MgAgAs-type AuPbY, conduction electrons by HSE06 + spin-orbit coupling → largest ratio of power factor to scattering time at 600 K with a thermopower of at least 100 μV/K in magnitude 30 ×10¹⁰ W/(m K² s), largest ratio of power factor to scattering time at 900 K with a thermopower of at least 100 μV/K in magnitude 64 ×10¹⁰ W/(m K² s)